SnAs (tin monoarsenide) (space group No. 194); DFT (LDA); cell volume (Z = 2) 109.5 Å³